crystal  symmetry  case  method  remark  result
monoclinic Al3 Pd2 Sr2  C2/m  -  r2SCAN  -  bulk modulus K 64 GPa
alpha-titanium nitride bromide  -  -  r2SCAN+rVV10 shifted to the HSE06 gap  -  na(589 nm) 2.85; index of refraction along b at a wavelength of 589 nm 3.10; index of refraction for c-polarized light (589 nm) 2.53
monoclinic Li5 Np1 O6  C2/m  -  r2SCAN  -  energy spacing of the two uppermost valence bands 0.24 eV
tetragonal ordered In0.75Al0.25Sb  I-42m  -  r2SCAN+rVV10  -  In c-axis RMS displacement at 298 K 0.123 Å; rms vibrational amplitude of indium in a direction perpendicular to c at 298 K 0.123 Å; Al c-axis RMS displacement at 298 K 0.114 Å; rms vibrational amplitude of aluminum in a direction perpendicular to c at 298 K 0.116 Å; Sb c-axis RMS displacement at 298 K 0.111 Å; rms vibrational amplitude of antimony in a direction perpendicular to c at 298 K 0.112 Å
ZnSe  F-43m  Ta migration by the interstitial mechanism, zinc-blende, charge +2, unpaired electrons: 3  HSE06  If the spin changes on the way, to 1 unpaired electrons, the barrier in r2SCAN could be as low as 1.30 eV  3D migration barrier 1.85 eV
tetragonal Hf1 Ir2 Sc1  P42/mmc  -  MS-B86bl  doubtful: it includes the strain energy of another functional's geometry  configurational energy (Fm-3m ordering taken as zero) 3.771 meV/atom
orthorhombic C2 Sb1 Sc4  Cmcm  -  r2SCAN  -  shortest Sc–C bond length 2.26 Å; shortest Sc–Sb bond length 2.88 Å
kullerudite (nickel diselenide)  -  -  r2SCAN  -  C44 41.8 GPa; C55 39.6 GPa; C66 60.8 GPa
monoclinic O6 Rb2 Sr2 U1  C2/m  -  r2SCAN shifted to the HSE06 gap + spin-orbit coupling  -  static refractive index n(0) 1.75; electronic part of the relative permittivity (εel) 3.05; refractive index at 589 nm 1.78; long-wavelength refractive-index anisotropy 0.073; birefringence at 589 nm 0.080; reciprocal dispersive power 35
monoclinic Ba8 O2 Pt1  C2/m  -  r2SCAN+rVV10  -  d ln M/d ln V -0.14; bulk modulus of elasticity 10.3 GPa
Li2Mg2P3O9N  P213  S on O's site, site 12b at 0.01 0.89 0.21, in equilibrium with the phases into which the crystal would decompose  r2SCAN with HSE06 band edges  further charges may be stable  defect formation enthalpy with the Fermi energy at midgap 0.77 eV
glassy FeBP (atomic ratio Fe:B:P = 78:10:12)  -  -  r2SCAN  a learned potential made the glass  isochoric specific heat capacity from harmonic phonons at 100 K 0.241 kJ/(kg K); isochoric specific heat capacity from harmonic phonons at 150 K 0.339 kJ/(kg K); isochoric specific heat capacity from harmonic phonons at 200 K 0.397 kJ/(kg K); isochoric specific heat capacity from harmonic phonons at 250 K 0.431 kJ/(kg K); isochoric specific heat capacity from harmonic phonons at room temperature 0.453 kJ/(kg K); isochoric specific heat capacity from harmonic phonons at 400 K 0.478 kJ/(kg K)